monoclinic As2Se3(010)/orthorhombic Zn2SnO4(010) [spinel (110)] heterostructure
functional: r2SCAN+rVV10 with HSE06 band edges
valence-band offset (film minus the substrate): 1.64 eV
conduction-band offset (film minus the substrate): 0.79 eV

monoclinic ZrS3(001)/cubic Sc2O3(110) heterostructure
functional: r2SCAN+rVV10 with HSE06 band edges
valence-band offset (film minus the substrate): -0.133 eV
conduction-band offset (film minus the substrate): -3.85 eV

tetragonal MgF2(100)/rhombohedral LiNbO3(11-20) heterostructure
functional: r2SCAN+rVV10 with HSE06 band edges
valence-band offset (film minus the substrate): -2.00 eV
conduction-band offset (film minus the substrate): 2.59 eV

tetragonal ZnSnAs2(101)/orthorhombic PdF4(110) heterostructure
functional: r2SCAN+rVV10 with HSE06 band edges
valence-band offset (film minus the substrate): 2.02 eV
conduction-band offset (film minus the substrate): -0.29 eV

Ruddlesden-Popper Ca3Ti2O7(100)/hexagonal PbI2(0001) [4H polytype] heterostructure
functional: r2SCAN+rVV10 with HSE06 band edges
valence-band offset (film minus the substrate): 1.06 eV
conduction-band offset (film minus the substrate): 2.89 eV

orthorhombic Ba2PdF6(100)/tetragonal SnF4(001) heterostructure
functional: r2SCAN+rVV10 with HSE06 band edges
valence-band offset (film minus the substrate): 4.33 eV
conduction-band offset (film minus the substrate): 2.81 eV

cubic SrSe(100)/hexagonal Li3As(0001) heterostructure
functional: r2SCAN+rVV10 with HSE06 band edges
valence-band offset (film minus the substrate): -1.60 eV
conduction-band offset (film minus the substrate): 0.26 eV

Fd-3m Si(110) on I-42d ZnSiAs2(110)
functional: r2SCAN+rVV10
remark: not checked against measurements
valence-band offset (film minus the substrate): 0.07 eV
conduction-band offset (film minus the substrate): -0.52 eV

trigonal La2O2S(0001)/cubic AlAs(111)A heterostructure
functional: r2SCAN+rVV10 with HSE06 band edges
valence-band offset (film minus the substrate): -2.53 eV
conduction-band offset (film minus the substrate): -0.428 eV

cubic Ge(110)/monoclinic Cu2SiSe3(010) heterostructure
functional: r2SCAN+rVV10 with HSE06 band edges
valence-band offset (film minus the substrate): 0.764 eV
conduction-band offset (film minus the substrate): 0.0216 eV

tetragonal TeO2(110)/monoclinic Ta2O5(111) heterostructure
functional: r2SCAN+rVV10 with HSE06 band edges
valence-band offset (film minus the substrate): 0.48 eV
conduction-band offset (film minus the substrate): -0.08 eV

SnSe(010) [Cmcm]/tetragonal BiOF(001) heterostructure
functional: r2SCAN+rVV10 with HSE06 band edges
valence-band offset (film minus the substrate): 3.09 eV
conduction-band offset (film minus the substrate): -0.625 eV

sillenite Bi12GeO20(100)/cubic GaN(100) heterostructure
functional: r2SCAN+rVV10 with HSE06 band edges
valence-band offset (film minus the substrate): -0.413 eV

I4/mmm Sr4P2O(101) on Fm-3m SrSe(100), fit 2
functional: r2SCAN+rVV10 with HSE06 band edges
valence-band offset (film minus the substrate): 1.61 eV
conduction-band offset (film minus the substrate): 0.577 eV

triclinic HfZrO4(101) [baddeleyite (-101)]/trigonal Ag2BaS2(10-11) heterostructure
functional: r2SCAN+rVV10 with HSE06 band edges
valence-band offset (film minus the substrate): -1.73 eV
conduction-band offset (film minus the substrate): 1.65 eV

cubic LiCl(100)/hexagonal AlN(10-10) heterostructure
functional: r2SCAN+rVV10 with HSE06 band edges
valence-band offset (film minus the substrate): -1.85 eV
conduction-band offset (film minus the substrate): 0.399 eV

I-42d CdGeAs2(101) on I41/amd ZrSiO4(100)
functional: r2SCAN+rVV10 with HSE06 band edges
valence-band offset (film minus the substrate): 4.23 eV
conduction-band offset (film minus the substrate): -1.80 eV

P21/m TiS3(10-1) on P42/mnm CoF2(110)
functional: r2SCAN+rVV10 with HSE06 band edges
valence-band offset (film minus the substrate): 2.39 eV
conduction-band offset (film minus the substrate): -1.49 eV

orthorhombic LaScO3(100)/cubic AlAs(110) heterostructure
functional: r2SCAN+rVV10 with HSE06 band edges
valence-band offset (film minus the substrate): -2.99 eV
conduction-band offset (film minus the substrate): 0.870 eV

tetragonal AlInP2(112) [zincblende (110)]/tetragonal AlGaAs2(100) [zincblende (110)] heterostructure, fit 3
functional: r2SCAN+rVV10
remark: not checked against measurements
valence-band offset (film minus the substrate): -0.36 eV
conduction-band offset (film minus the substrate): 0.07 eV

Pmn21 Cu3PSe4(010) on R-3m YOF(0001)
functional: r2SCAN+rVV10 with HSE06 band edges
valence-band offset (film minus the substrate): 2.04 eV
conduction-band offset (film minus the substrate): -3.55 eV

cubic CdSe(110)/chalcopyrite CuInTe2(110) heterostructure
functional: r2SCAN+rVV10
valence-band offset (film minus the substrate): -1.21 eV

F-43m ZnTe(110) on P-4m2 AlGaAs2(001) [zincblende (100)]
functional: r2SCAN+rVV10 with HSE06 band edges
valence-band offset (film minus the substrate): -0.17 eV
conduction-band offset (film minus the substrate): 0.11 eV

perovskite KMgH3(110)/rhombohedral B(11-20) heterostructure, fit 2
functional: r2SCAN+rVV10 with HSE06 band edges
valence-band offset (film minus the substrate): -1.68 eV
conduction-band offset (film minus the substrate): -0.122 eV

cubic SrO(100)/cubic AlAs(100) heterostructure
functional: r2SCAN+rVV10 with HSE06 band edges
valence-band offset (film minus the substrate): -2.69 eV
conduction-band offset (film minus the substrate): 0.106 eV

tetragonal MgF2(100)/cubic ScN(100) heterostructure
functional: r2SCAN+rVV10 with HSE06 band edges
valence-band offset (film minus the substrate): -6.27 eV
conduction-band offset (film minus the substrate): 2.43 eV

trigonal HfS2(0001)/rhombohedral Ga2O3(0001) heterostructure
functional: r2SCAN+rVV10 with HSE06 band edges
valence-band offset (film minus the substrate): 0.32 eV
conduction-band offset (film minus the substrate): -2.46 eV

cubic RuS2(100)/monoclinic ZrSe3(001) heterostructure
functional: r2SCAN+rVV10 with HSE06 band edges
valence-band offset (film minus the substrate): -0.0892 eV
conduction-band offset (film minus the substrate): 0.713 eV

orthorhombic BiVO4(010)/pyrochlore Ca2Ta2O7(100) heterostructure
functional: r2SCAN+rVV10 with HSE06 band edges
valence-band offset (film minus the substrate): -0.431 eV
conduction-band offset (film minus the substrate): -0.593 eV

orthorhombic BaPdS2(010)/hexagonal MoSe2(0001) heterostructure
functional: r2SCAN+rVV10 with HSE06 band edges
valence-band offset (film minus the substrate): 0.508 eV
conduction-band offset (film minus the substrate): 0.309 eV

orthorhombic Ca2SnO4(111)/rhombohedral CuAlO2(01-12) heterostructure
functional: r2SCAN+rVV10 with HSE06 band edges
valence-band offset (film minus the substrate): -1.60 eV
conduction-band offset (film minus the substrate): -0.618 eV

cubic BaTe(100)/monoclinic Zn3Mo2O9(10-2) heterostructure
functional: r2SCAN+rVV10 with HSE06 band edges
valence-band offset (film minus the substrate): 2.42 eV
conduction-band offset (film minus the substrate): 0.06 eV